Eu3WO6(BO3) [P63] by r2SCAN => EFG Vzz (W) -42.0 ×10²¹ V/m², ηQ(W) 0.00, EFG Vzz (B) 2.72 ×10²¹ V/m², ηQ(B) 0.00, absolute value of eQV_zz/h at the boron nucleus 2.67 MHz, highest-frequency B NQR line 1.34 MHz
CaPd2As2 [I4/mmm] by r2SCAN => F_vib(50 K) 23 meV per atom, F_vib(100 K) 17 meV per atom, F_vib(200 K) -8 meV per atom, F_vib(298 K) -45 meV per atom, F_vib(600 K) -202 meV per atom, F_vib(1000 K) -469 meV per atom
ZrZnGa [P-6m2] by r2SCAN => mean atomic volume 17.1 Å^3/atom
RbLi2Br3 [Immm] by r2SCAN+rVV10 => average Bader volume of Rb 28.2 Å3, average Bader volume of Li 3.9 Å3, average Bader volume of Br 41.8 Å3
C16H16CuN2O5 [P-1] by r2SCAN+rVV10 => shear modulus of elasticity 6.2 GPa, Young's modulus of elasticity 16.4 GPa, Poisson ratio 0.32, ρ 1.69 g/cm³, bulk modulus −V(∂P/∂V) 13.4 GPa, universal anisotropic index 5.0
Dy3S2Cl5 [Pnma] by r2SCAN (remark: without LO-TO splitting) => top zone-centre optical mode 333 cm⁻¹
NiAs-type CoAs by r2SCAN => average Bader volume of Co 10.6 Å3, average Bader volume of As 16.5 Å3
CaAu10Al2 [Fmmm] by r2SCAN => R at λ = 450 nm 64 %, R at λ = 550 nm 74 %, R at λ = 633 nm 74 %, R at λ = 650 nm 74 %
Mg2Ni21P6 [Fm-3m] by r2SCAN => average Mg Bader charge 1.61 e, average Ni Bader charge -0.04 e, average P Bader charge -0.38 e
TaAgCo2 [P4/mmm], cell parameters taken from TaAgAl2 by HISS+SOC => calculated band-gap energy 0.00 eV
CrMnP2 [Pmc21] by r2SCAN => chromium 3d occupation number per atom 5.1, band center ε_3d − EF of occupied Cr states -2.62 eV, manganese 3d occupation number per atom 5.7, band center ε_3d − EF of occupied Mn states -3.08 eV, phosphorus 3p occupation number per atom 3.8, band center ε_3p − EF of occupied P states -4.13 eV
Mg3CdSTe3 [R3m] by PET-OMat-S (machine-learned potential) => mean atomic volume 31.8 Å^3/atom